Task: estimate the r2SCAN meta-GGA result for La<sub>3</sub>Ti<sub>2</sub>TaO<sub>11</sub> (space group Pmc2<sub>1</sub>).
Answer: Pugh's ductility index (B/G) 2.00, compressional wave velocity 6.01 km s⁻¹, transverse elastic wave velocity v<sub>t</sub> 3.29 km s⁻¹, Debye sound velocity v<sub>D</sub> 3.67 km s⁻¹, Debye temp. 464 K and minimal lattice thermal conductivity (k<sub>min</sub>) 1.3 W/mK

Q: What does r²SCAN+rVV10 give for Cs2GeTe4 (space group Pnma)?
A: The calculated E<sub>g</sub>^dir (with SOC) is 0.63 eV.

Q: What does PET-MAD-S 1.6 (machine-learned potential) give for TaW<sub>2</sub>Cu (space group Fm-3m)?
A: The elastic stiffness constant C<sub>11</sub> is 194.6 GPa, the elastic stiffness constant C<sub>12</sub> is 211.8 GPa and the elastic stiffness constant C<sub>44</sub> is 92.14 GPa.

Q: What does r²SCAN+rVV10 give for SiAs4Te7 (space group P-3m1)?
A: The K<sub>0</sub> is 38 GPa.

Q: What does HSE06 hybrid DFT give for SrAlSiN<sub>3</sub> (space group P2<sub>1</sub>)?
A: The ε<sub>∞</sub> is 4.43, the optical index n is 2.10, the optical birefringence is 0.061, the below-gap reflectance is 0.127 and the high-frequency polarizability α<sub>∞</sub> is 9.33 Å³ per formula unit.

Q: What does HSE06 hybrid DFT give for Mn3Sn (space group P63/mmc) (+2.4% shear strain between [0001] and [1-100])?
A: The calculated energy band gap is 0.00 eV.

Q: What does r2SCAN meta-GGA give for Ca<sub>6</sub>Sn<sub>2</sub>Ge (space group P-62m) (evaluated at temperature T = 600 K)?
A: The 100 × F<sub>cubic</sub>/F<sub>harmonic</sub> at classical thermal displacements is 26, the Γ<sub>4ph</sub> as a percentage of Γ<sub>total</sub> for heat-carrying phonons is 14 and the off-diagonal contribution to lattice thermal conductivity in percent is 24.

Task: estimate the DFT (PBEsol) result for In<sub>2</sub>Ga<sub>2</sub>N<sub>3</sub>As (space group R3m).
Answer: atomic volume 16.0 A^3/atom